InScS3 (Fddd, orthorhombic); r²SCAN; cell volume V (Z = 16): 1794 Å³
AlAg (Pmma, orthorhombic); GGA-PBEsol; cell volume (4 atoms): 64.45 Å³
Sn2BiTaO6 (I4/m); LDA; cell volume V (20 atoms): 282.7 Å³
SnSrCu2Se4 (I-42m, tetragonal); GGA-PBEsol; unit cell volume: 386.3 Å³; number of formula units Z: 2